Calculations on Cd4Si3GeN8 [P1] with DFT (PBEsol) yield a conventional cell volume of 194.2 Å³ and a number of formula units Z of 1.

Calculations on LiBC [P6_3/mmc] with PW91 yield a conventional cell volume of 46.34 Å³ and a number of atoms in the cell of 6.

With vdW-DF3-opt2, we obtain for SnRu4Nb3 [R-3m] a conventional cell volume (hexagonal axes, 24 atoms) of 381.1 Å³ and a volume per atom of 15.88 Å³.

Calculations on CuSiP2 [I-42d] with DFT (PBEsol) yield a conventional cell volume of 280.0 Å³ and a number of formula units Z of 4.

With DFT-LDA, we obtain for tetragonal PbTiO3 [P4mm] a conventional cell volume (5 atoms) of 59.96 Å³.

With DFT-LDA, we obtain for Sr2ZnS2F2 [P-4m2] a conventional cell volume of 124.7 Å³ and a number of atoms in the cell of 7.

With r2SCAN+rVV10, we obtain for C8H6O6Pb [P-1] a conventional cell volume (Z = 2) of 408.2 Å³.

Calculations on Mn3Sm4Sb2O6 [I4/mmm] with r2SCAN meta-GGA yield a conventional cell volume of 511.8 Å³ and a number of formula units Z of 2.

Calculations on Co2Zr2Sc3 [C2/m] with r2SCAN meta-GGA yield a conventional cell volume (Z = 2) of 273.4 Å³.

Calculations on AlZnPd4Zr2 [P-3m1] with HSEsol yield a conventional cell volume (Z = 1) of 132.6 Å³.

Calculations on Ga2Ir2Gd [I4/mmm] with r2SCAN meta-GGA yield a conventional cell volume (10 atoms) of 178.9 Å³.

Calculations on AlZnSc [P6_3mc] with r2SCAN meta-GGA yield a conventional cell volume (Z = 2) of 107.3 Å³.

With DFT-LDA, we obtain for fluorite CaF2 a conventional cell volume (12 atoms) of 151.8 Å³.

With r2SCAN+rVV10, we obtain for VCrSbTe3 [Pnma] a conventional cell volume of 621.1 Å³ and a number of atoms in the cell of 24.

With r2SCAN meta-GGA, we obtain for MgBe4S5 [P21] a conventional cell volume of 317.4 Å³ and a number of formula units Z of 2.

Calculations on CuRh [Pmmn] with PET-OMat-S (machine-learned potential) yield a conventional cell volume (4 atoms) of 52.74 Å³.

Calculations on SnK2MgS4 [P-42m] with r2SCAN meta-GGA yield a conventional cell volume of 239.3 Å³ and a number of atoms in the cell of 8.

With PET-OMat-S (machine-learned potential), we obtain for SnGe4Si [P3m1] a conventional cell volume of 151.2 Å³ and a number of atoms in the cell of 6.

With MACE-MPA-0 (machine-learned potential), we obtain for AlNbO4 [I41md] a conventional cell volume (Z = 4) of 257.2 Å³ and a volume per atom of 10.72 Å³.

With r2SCAN meta-GGA, we obtain for BaLiSb [P4/nmm] a conventional cell volume of 187.4 Å³ and a number of formula units Z of 2.

With r2SCAN meta-GGA, we obtain for InPd3 [Pmmn] a conventional cell volume (8 atoms) of 127.9 Å³.

Calculations on NaAlSe2 [I-42d] with HSE06 hybrid DFT yield a conventional cell volume (16 atoms) of 423.2 Å³.

Calculations on cubic CsCdCl3 [Pm-3m] with SCAN yield a conventional cell volume of 143.9 Å³ and a number of formula units Z of 1.

Calculations on Zn4CoY [F-43m] with MACE-MPA-0 (machine-learned potential) yield a conventional cell volume of 370.3 Å³ and a number of formula units Z of 4.

Calculations on TlAgS2 [C2/m] with r2SCAN meta-GGA yield a conventional cell volume (8 atoms) of 165.4 Å³.

With DFT-LDA, we obtain for W3Mo3Ni2 [P4mm] a conventional cell volume of 111.9 Å³ and a number of atoms in the cell of 8.

Calculations on Al3CuPtIr [Cmmm] with PET-OMat-S (machine-learned potential) yield a conventional cell volume of 671.5 Å³ and a number of atoms in the cell of 48.

Calculations on ScLaO3 [P-6m2] with DFT (PBEsol) yield a conventional cell volume of 91.46 Å³, a number of formula units Z of 1 and a volume per atom of 18.29 Å³.

With DFT (PBEsol), we obtain for Al5GaP6 [P-4m2] a conventional cell volume (12 atoms) of 245.0 Å³.

Calculations on AlGaNP [P3m1] with DFT (PBEsol) yield a conventional cell volume (8 atoms) of 124.1 Å³.

Calculations on GaZn2SrGe [Fmm2] with r2SCAN meta-GGA yield a conventional cell volume of 400.4 Å³ and a number of formula units Z of 4.

Calculations on Bi2Hg3S2Cl8 [C2/m] with rVV10 yield a conventional cell volume of 821.3 Å³ and a number of atoms in the cell of 30.